First-principles data

## melt-quenched amorphous TiO₂, Mn-for-Ti substitution, mean over sites
HSE06 results
remark: this method failed its lab check; a learned potential made the glass
(0/-1) charge transition level above the VBM: 2.01 eV
(0/-1) charge transition level below the CBM: 2.24 eV
(-1/-2) charge transition level above the VBM: 2.97 eV
(-1/-2) charge transition level below the CBM: 1.27 eV

## lanthanum oxyorthosilicate (C2/c, no. 15)
HSE06 results
calculated band gap E_g: 5.6 eV
lab value: La2SiO5 (P21/c): optical gap = 4.94 eV (undoped, indirect Tauc plot, diffuse reflectance)

## telluronevskite (Bi₃TeSe₂)
r2SCAN+rVV10 results
enthalpy of formation: -0.3 eV atom⁻¹

## zinc titanium nitride ZnTi₄N₃ (P6₃/mmc, no. 194)
r²SCAN results
interband ε_2 at 0.5 eV: 65
interband ε_2 at 0.75 eV: 55
interband ε_2 at 1 eV: 48
interband ε_2 at 1.25 eV: 31
interband ε_2 at 1.5 eV: 23
interband ε_2 at 2 eV: 24

## Y₆CTe₃S₂ (C2/m, no. 12)
r²SCAN results
ρ × λ (worst axis): 51.2 ×10⁻¹⁶ Ω m²

## BaMg12Au6 (R-3m)
r²SCAN results
average interband ε₂ between 800 and 2500 nm: 47

## Ag₂CaGeS₂Se₂ (Fmm2, no. 42)
PBEsol results
enthalpy of formation: -0.6 eV atom⁻¹

## PtPO2F6 (Cmmm)
r2SCAN+rVV10 results
total magnetic moment per atom: 0.1 μ_B/atom

## C10H8FNO2S (P-1)
HSE06+D3 results
remark: doubtful
electron band mass: 4.48 m0

## Sr₂Ga₃ intermetallic (Fdd2, no. 43)
r²SCAN results
Fermi-level DOS projected onto Sr 4d orbitals (per eV per Sr atom): 0.49
Fermi-level DOS projected onto Ga 4s orbitals (per eV per Ga atom): 0.035
Fermi-level DOS projected onto Ga 4p orbitals (per eV per Ga atom): 0.49

## magnesium cadmium sulfide MgCd₂S₃ (P-3m1, no. 164), +3% biaxial strain in the (0001) plane
r²SCAN results
low-frequency dielectric constant: 30

## Cu3Au-type Mn₃Ge, Ru as a dilute alloying solute
r²SCAN results
remark: it replaces Mn; with a chemical potential of -0.05 eV for the replaced atom
enthalpy of dissolution of the solute from its elemental form: -0.41 eV

## Cmc21 Mg2PN3(100) on P63/mmc MoS2(0001)
r2SCAN+rVV10 with HSE06 band edges results
valence-band edge of Mg₂PN₃ above that of MoS₂: 0.57 eV
conduction-band edge of Mg₂PN₃ above that of MoS₂: 4.27 eV

## BSb₃N (P2, no. 3)
r²SCAN results
ρ_calc: 5.35 g/cm^3
E_hull (compound itself excluded from the hull): 20 meV per atom
E_coh: 4.25 eV atom⁻¹
electronic DOS g(E_F): 0.02 per eV per atom

## Co₅Pd₄Ni intermetallic (P3m1, no. 156), -2% uniaxial strain along [1-100]
PBEsol results
volume per atom: 12 Å³ per atom

## barium zinc tantalum oxide Ba₂ZnTaO₆ (Fm-3m, no. 225)
r²SCAN results
lightness in the CIE L*a*b* color space: 22
CIELAB a*: -7
CIE b*: -19
C* (CIELAB color): 20